Computed values

Sr2CaZn (P4mm) by r2SCAN => absolute value of the nuclear quadrupole coupling constant of zinc 1.05 MHz, highest zero-field quadrupole resonance frequency of the Zn nuclei 0.316 MHz
SnRuSc2C (P4/mmm) by r2SCAN => absolute value of the nuclear quadrupole coupling constant of ruthenium 185 MHz, highest zero-field quadrupole resonance frequency of the Ru nuclei 55.4 MHz, V_zz(Sn) -15.0 ×10²¹ V/m², Sn-site field-gradient asymmetry parameter 0.00, V_zz(C) -1.86 ×10²¹ V/m², C-site field-gradient asymmetry parameter 0.00
Al4NiSc (Pmma) by r2SCAN => absolute value of the nuclear quadrupole coupling constant of nickel 7.88 MHz, highest zero-field quadrupole resonance frequency of the Ni nuclei 4.09 MHz
Li2Co(CO3)2·4H2O (C2/c) by r2SCAN+U+rVV10 => absolute value of the nuclear quadrupole coupling constant of cobalt 71.5 MHz, highest zero-field quadrupole resonance frequency of the Co nuclei 14.9 MHz, V_zz(C) 2.85 ×10²¹ V/m², C-site field-gradient asymmetry parameter 0.22
CrGaMgO4 (P4122) by r2SCAN+U => absolute value of the nuclear quadrupole coupling constant of gallium 9.08 MHz, highest zero-field quadrupole resonance frequency of the Ga nuclei 5.07 MHz, V_zz(Cr) 0.66 ×10²¹ V/m², Cr-site field-gradient asymmetry parameter 0.57, absolute value of the nuclear quadrupole coupling constant of chromium 2.40 MHz, highest zero-field quadrupole resonance frequency of the Cr nuclei 1.26 MHz
C24H42As2Cl2Pd (P-1) by r2SCAN+rVV10 => absolute value of the nuclear quadrupole coupling constant of chlorine 37.6 MHz, highest zero-field quadrupole resonance frequency of the Cl nuclei 18.8 MHz
Cs2KPtO2 (Pnnm) by r2SCAN+rVV10 => absolute value of the nuclear quadrupole coupling constant of potassium 9.26 MHz, highest zero-field quadrupole resonance frequency of the K nuclei 4.76 MHz, V_zz(O) -7.14 ×10²¹ V/m², O-site field-gradient asymmetry parameter 0.23, absolute value of the nuclear quadrupole coupling constant of oxygen 4.42 MHz, highest zero-field quadrupole resonance frequency of the O nuclei 1.31 MHz
LiNbO3-type ReLiO3 by r2SCAN => absolute value of the nuclear quadrupole coupling constant of rhenium 291 MHz, highest zero-field quadrupole resonance frequency of the Re nuclei 80.5 MHz, V_zz(O) 5.43 ×10²¹ V/m², O-site field-gradient asymmetry parameter 0.22, absolute value of the nuclear quadrupole coupling constant of oxygen 3.36 MHz, highest zero-field quadrupole resonance frequency of the O nuclei 1.00 MHz
AlLa3Ge (Fmmm) by r2SCAN => absolute value of the nuclear quadrupole coupling constant of germanium 42.1 MHz, highest zero-field quadrupole resonance frequency of the Ge nuclei 7.00 MHz
ScVO8Se2 (P21/c) by r2SCAN => absolute value of the nuclear quadrupole coupling constant of vanadium 8.18 MHz, highest zero-field quadrupole resonance frequency of the V nuclei 1.64 MHz
Ca2LaAg2 (P4/mbm) by r2SCAN => absolute value of the nuclear quadrupole coupling constant of lanthanum 15.5 MHz, highest zero-field quadrupole resonance frequency of the La nuclei 3.33 MHz, V_zz(Ag) 5.36 ×10²¹ V/m², Ag-site field-gradient asymmetry parameter 0.92
ThAu2K2Te4 (C2/m) by r2SCAN+rVV10 => absolute value of the nuclear quadrupole coupling constant of thorium 1018 MHz, highest zero-field quadrupole resonance frequency of the Th nuclei 291 MHz
Ba2NiBr6 (P21/c) by r2SCAN+U+rVV10 => absolute value of the nuclear quadrupole coupling constant of nickel 10.6 MHz, highest zero-field quadrupole resonance frequency of the Ni nuclei 5.84 MHz
CeLiKBr6 (P-31c) by r2SCAN+rVV10 => absolute value of the nuclear quadrupole coupling constant of lithium 0.0084 MHz, highest zero-field quadrupole resonance frequency of the Li nuclei 0.0042 MHz, V_zz(Ce) -0.176 ×10²¹ V/m², Ce-site field-gradient asymmetry parameter 0.00, V_zz(Br) 7.82 ×10²¹ V/m², Br-site field-gradient asymmetry parameter 0.59
Na2GeIr2S6 (C2/m) by r2SCAN => absolute value of the nuclear quadrupole coupling constant of germanium 29.0 MHz, highest zero-field quadrupole resonance frequency of the Ge nuclei 4.75 MHz
PdCo2La4 (I-42d) by r2SCAN => absolute value of the nuclear quadrupole coupling constant of cobalt 84.6 MHz, highest zero-field quadrupole resonance frequency of the Co nuclei 16.5 MHz, V_zz(Pd) -9.69 ×10²¹ V/m², Pd-site field-gradient asymmetry parameter 0.00, absolute value of the nuclear quadrupole coupling constant of palladium 155 MHz, highest zero-field quadrupole resonance frequency of the Pd nuclei 46.4 MHz
Al2Ni4TaSc (P4/mmm) by r2SCAN => absolute value of the nuclear quadrupole coupling constant of tantalum 78.0 MHz, highest zero-field quadrupole resonance frequency of the Ta nuclei 16.7 MHz, V_zz(Ni) -0.26 ×10²¹ V/m², Ni-site field-gradient asymmetry parameter 0.63, absolute value of the nuclear quadrupole coupling constant of nickel 1.01 MHz, highest zero-field quadrupole resonance frequency of the Ni nuclei 0.537 MHz
VMn2Na2Te6 (C2/m) by r2SCAN+rVV10 => absolute value of the nuclear quadrupole coupling constant of manganese 1.54 MHz, highest zero-field quadrupole resonance frequency of the Mn nuclei 0.458 MHz, V_zz(V) -1.56 ×10²¹ V/m², V-site field-gradient asymmetry parameter 0.22, absolute value of the nuclear quadrupole coupling constant of vanadium 1.96 MHz, highest zero-field quadrupole resonance frequency of the V nuclei 0.419 MHz
NbCu2Zn (P4/mmm) by r2SCAN => absolute value of the nuclear quadrupole coupling constant of copper 0.913 MHz, highest zero-field quadrupole resonance frequency of the Cu nuclei 0.457 MHz, V_zz(Zn) -0.41 ×10²¹ V/m², Zn-site field-gradient asymmetry parameter 0.00, absolute value of the nuclear quadrupole coupling constant of zinc 1.21 MHz, highest zero-field quadrupole resonance frequency of the Zn nuclei 0.363 MHz
Al3NiTi3Si2 (P-62m) by r2SCAN => absolute value of the nuclear quadrupole coupling constant of nickel 6.64 MHz, highest zero-field quadrupole resonance frequency of the Ni nuclei 3.32 MHz, V_zz(Al) -1.03 ×10²¹ V/m², Al-site field-gradient asymmetry parameter 0.20, absolute value of the nuclear quadrupole coupling constant of aluminum 3.66 MHz, highest zero-field quadrupole resonance frequency of the Al nuclei 1.09 MHz
C15H18BrNO4S (P21) by r2SCAN+rVV10 => absolute value of the nuclear quadrupole coupling constant of sulfur 46.7 MHz, highest zero-field quadrupole resonance frequency of the S nuclei 24.7 MHz, V_zz(Br) 74.6 ×10²¹ V/m², Br-site field-gradient asymmetry parameter 0.08, absolute value of the nuclear quadrupole coupling constant of bromine 557 MHz, highest zero-field quadrupole resonance frequency of the Br nuclei 279 MHz
Sn4Mg2Ba (Immm) by r2SCAN => absolute value of the nuclear quadrupole coupling constant of magnesium 3.63 MHz, highest zero-field quadrupole resonance frequency of the Mg nuclei 1.06 MHz
Pt3MgSr2Ge4 (P-4m2) by r2SCAN => absolute value of the nuclear quadrupole coupling constant of magnesium 0.961 MHz, highest zero-field quadrupole resonance frequency of the Mg nuclei 0.288 MHz
Ru2ZnO6 (P42/mnm) by r2SCAN => absolute value of the nuclear quadrupole coupling constant of ruthenium 31.3 MHz, highest zero-field quadrupole resonance frequency of the Ru nuclei 8.32 MHz
VTi2Se4 (C2/m) by r2SCAN => absolute value of the nuclear quadrupole coupling constant of vanadium 0.706 MHz, highest zero-field quadrupole resonance frequency of the V nuclei 0.151 MHz
Nb2ScO6 (P21/c) by r2SCAN => absolute value of the nuclear quadrupole coupling constant of niobium 22.5 MHz, highest zero-field quadrupole resonance frequency of the Nb nuclei 3.70 MHz
Be2MgH6 (Ibam) by r2SCAN => absolute value of the nuclear quadrupole coupling constant of beryllium 0.285 MHz, highest zero-field quadrupole resonance frequency of the Be nuclei 0.157 MHz
Zn3AuNi2Hf3 (P-62m) by r2SCAN => absolute value of the nuclear quadrupole coupling constant of nickel 26.6 MHz, highest zero-field quadrupole resonance frequency of the Ni nuclei 13.3 MHz, V_zz(Zn) -3.37 ×10²¹ V/m², Zn-site field-gradient asymmetry parameter 0.83, absolute value of the nuclear quadrupole coupling constant of zinc 9.94 MHz, highest zero-field quadrupole resonance frequency of the Zn nuclei 2.70 MHz
Y3PdCu2 (P4/mmm) by r2SCAN => absolute value of the nuclear quadrupole coupling constant of copper 3.19 MHz, highest zero-field quadrupole resonance frequency of the Cu nuclei 1.60 MHz
Sn2CuPtLa (P21/m) by r2SCAN => absolute value of the nuclear quadrupole coupling constant of copper 9.11 MHz, highest zero-field quadrupole resonance frequency of the Cu nuclei 4.58 MHz
Zn2Mg2Y3 (C2/m) by r2SCAN => absolute value of the nuclear quadrupole coupling constant of zinc 5.48 MHz, highest zero-field quadrupole resonance frequency of the Zn nuclei 1.56 MHz
C12H16Br2N4NiO4 (P21/c) by r2SCAN+rVV10 => absolute value of the nuclear quadrupole coupling constant of bromine 42.3 MHz, highest zero-field quadrupole resonance frequency of the Br nuclei 23.2 MHz